Computed values

Compound & Symmetry & Method & Result \\
\hline
Mn₃NiP₄ & No. 6 & DFT (PBE) & unit cell volume (8 atoms) 92.80 Å³ \\
Hf₂SiN₄ & No. 227 & r2SCAN meta-GGA & volume of the conventional unit cell 645.1 Å³; number of formula units Z 8 \\
germanium & - & GFN1-xTB (tight binding) & volume of the conventional unit cell (8 atoms) 195.1 Å³ \\
TlTaO₃F₂ & No. 9 & HSE06 hybrid DFT & unit-cell volume 382.2 Å³; number of atoms in the cell 28 \\